DFT results

Formula	Space group	Method	Remark	Result
intermetallic CaAuCdIn	Cmc21, no. 36	r2SCAN	-	bulk resistivity times mean free path along the axis where the product is largest 23.8 ×10⁻¹⁶ Ω m²
calcium silver gold oxide (Ca2AgAuO4)	C2/m, no. 12	r2SCAN	doubtful	mh* (harmonic average over directions) 0.820 m_0
intermetallic BaMgZnBi2	P3m1, no. 156	r2SCAN+rVV10	-	mean atomic volume 32.1 Å³ per atom
Sc2InS	R3m	r2SCAN+rVV10	-	average DOS within approximately ±0.2 eV of the Fermi level 0.510 states/eV per atom; avg. Fermi velocity vF 3.818 10⁵ m/s
BiGa0.25Sc0.75O3/Sr0.5Pb0.5TiO3 heterojunction, coherently strained to (001)-oriented BiGa0.25Sc0.75O3	-	a dielectric-dependent hybrid with spin–orbit coupling	-	valence-band offset (BiGa0.25Sc0.75O3 minus Sr0.5Pb0.5TiO3) -0.027 eV; theoretical bandgap of BiGa0.25Sc0.75O3 3.355 eV; theoretical bandgap of Sr0.5Pb0.5TiO3 2.618 eV
Ca2Ir2ZnGe3	Cm	r2SCAN	-	bulk resistivity times mean free path along the axis where the product is largest 26.5 ×10⁻¹⁶ Ω m²
copper silicide (Cu5Si)	P-62m, no. 189	r2SCAN	-	phonon cutoff energy 37 meV
rhombohedral In6WO12 (0001) covered by rhombohedral AlF3 (0001)	-	r2SCAN+rVV10	-	work of interfacial separation 1.29 J/m^2; shortest nearest-neighbor distance across the interface 1.85 Å; interfacial dipole shift 3.43 eV